Simulation summary

1. rhombohedral GdO4Pa (R-3m): r²SCAN (on a learned potential's structures, which DFT didn't relax again where its forces were small, with any size correction from that potential's own relaxations) migration barrier for interstitial H in all three directions 0.74 eV